Simulation summary

[DFT-PBEsol] Ba3MgAg2 (P4/mmm): unit-cell volume (Z = 1) = 206.1 Å³
[mBEEF] Rb2WClI4Br (I4mm): unit-cell volume (18 atoms) = 716.4 Å³
[PET-OMat-S (machine-learned potential)] CoIrSi2 (Pmc21): unit-cell volume = 103.7 Å³, number of atoms in the cell = 8, volume per atom = 12.96 Å³
[DFT-PBE] Na2LaSbO (P4/mmm): unit-cell volume = 112.0 Å³, number of atoms in the cell = 5, volume per atom = 22.39 Å³
[DFT (r2SCAN)] cubic La2O3 (Ia-3): unit-cell volume = 1474 Å³, number of atoms in the cell = 80, volume per atom = 18.42 Å³
[PET-OMat-S (machine-learned potential)] CCo4 (Pm-3m): unit-cell volume = 51.24 Å³, number of atoms in the cell = 5, volume per atom = 10.25 Å³
[r2SCAN+rVV10] Cs2Hg3I8 (Cm): unit-cell volume (26 atoms) = 1160 Å³, volume per atom = 44.60 Å³
[DFT (r2SCAN)] Cu2GePt5 (Pbam): unit-cell volume (16 atoms) = 228.6 Å³